Computed values

| Compound | Method | Enthalpy of formation [eV/atom] |
|---|---|---|
| stillwellite-type SrBAsO<sub>5</sub> | r2SCAN | -2.40 |